{"formula": "BaNiSn", "sg": "C2/m", "xc": "OFR2", "density of states within about 0.4 eV of the Fermi energy [states/eV per atom]": 0.612}
{"formula": "Sn4SeS4", "sg": "I4/m", "xc": "DFT (PBEsol)", "density of states within about 0.4 eV of the Fermi energy [states/eV per atom]": 0.397, "energy relative to the composition-weighted average of Sn4S5 and Sn4Se5 in their I4/m forms [meV atom⁻¹]": -0.620}
{"formula": "CrMoPt2Ni12", "sg": "Cmmm", "case": "+1.5% [001]/[010] shear strain", "xc": "DFT (PBEsol)", "density of states within about 0.4 eV of the Fermi energy [states/eV per atom]": 1.419, "spin polarisation of the electronic states near the Fermi level [%]": 14.63, "maximum atom-resolved spin moment [Bohr magnetons]": 1.554, "strain energy [meV atom⁻¹]": 0.489, "tangential stress [GPa]": 0.922}
{"formula": "W3Au", "sg": "Pm-3n", "xc": "DFT (r2SCAN)", "density of states within about 0.4 eV of the Fermi energy [states/eV per atom]": 0.641}
{"formula": "Fe4NiPt3", "sg": "I4/mmm", "xc": "DFT (PBEsol)", "density of states within about 0.4 eV of the Fermi energy [states/eV per atom]": 0.802, "spin polarisation of the electronic states near the Fermi level [%]": -30.26, "frequency of the highest optical mode at Γ in the computed cell [1/cm]": 266.0, "maximum atom-resolved spin moment [Bohr magnetons]": 2.762, "magnetocrystalline anisotropy per atom (positive favours an easy axis over an easy plane) [meV atom⁻¹]": 0.944, "MAE per unit volume (positive for easy-axis anisotropy) [MJ/m³]": 11.80}
{"formula": "Sc3HfAl8", "sg": "Cm", "case": "neutral Sc vacancy (next to 12 Al, 1 Hf and 3 Sc), 36-atom supercell", "xc": "r²SCAN+SOC", "density of states within about 0.4 eV of the Fermi energy [states/eV per atom]": 0.466}
{"formula": "Ta2Ti2WRu3", "sg": "P4mm", "case": "superlattice period 2 + 2", "xc": "r²SCAN+SOC", "density of states within about 0.4 eV of the Fermi energy [states/eV per atom]": 0.490}
{"formula": "Cu2NiCo", "sg": "P4/mmm", "xc": "r²SCAN+rVV10", "density of states within about 0.4 eV of the Fermi energy [states/eV per atom]": 0.800, "spin polarisation of the electronic states near the Fermi level [%]": -65.09, "maximum atom-resolved spin moment [Bohr magnetons]": 2.086}
{"formula": "HfPdRuCu", "sg": "P4/mmm", "case": "superlattice period 2 + 2", "xc": "DFT (r2SCAN)", "density of states within about 0.4 eV of the Fermi energy [states/eV per atom]": 0.460}
{"formula": "BaAuIn2Si", "sg": "I4mm", "case": "neutral Ba vacancy, 25-atom cell", "xc": "SOGGA", "density of states within about 0.4 eV of the Fermi energy [states/eV per atom]": 0.401}
{"formula": "A15 Nb3Pt", "sg": "Pm-3n", "xc": "BLYP", "density of states within about 0.4 eV of the Fermi energy [states/eV per atom]": 1.196}
{"formula": "MgV2O4", "sg": "I4_1/amd", "case": "Sn atom occupying a vanadium lattice site, 1 out of 8", "xc": "DFT (PBEsol)", "remark": "not the ground state", "density of states within about 0.4 eV of the Fermi energy [states/eV per atom]": 0.505, "spin polarisation of the electronic states near the Fermi level [%]": 80.34, "net μ_spin per cell [Bohr magnetons]": 14.92, "maximum atom-resolved spin moment [Bohr magnetons]": 1.783}